{"formula": "GeSb₂STe₃", "sg": "R3m, No. 160", "xc": "r2SCAN+rVV10", "softest optical mode frequency at q = 0 (negative if unstable) [cm⁻¹]": 31.77}
{"formula": "Y2Ir2Ga", "sg": "Immm", "xc": "SevenNet-0 (machine-learned potential)", "softest optical mode frequency at q = 0 (negative if unstable) [cm⁻¹]": 76.31}
{"formula": "V₂CoAl", "sg": "I4/mmm, No. 139", "xc": "r2SCAN", "plasma energy [eV]": 2.56, "rms Fermi velocity ⟨v_F²⟩^(1/2) [×10⁵ m/s]": 2.25, "ρ·λ [×10⁻¹⁶ Ω m²]": 18.2, "ħω_p,min [eV]": 1.95, "ħω_p (max) [eV]": 2.82, "ρ × λ (best axis) [×10⁻¹⁶ Ω m²]": 15.4}
{"formula": "Al4TiO8", "sg": "C2/m", "case": "at 600 K", "xc": "r2SCAN", "lattice thermal conductivity along the a axis within a single 100 nm grain [W/m·K]": 4.3, "intragrain lattice thermal conductivity along b for a grain size of 100 nm [W/m·K]": 12, "lattice thermal conductivity κL of an individual 100 nm crystallite along the c axis [W/m·K]": 5.1}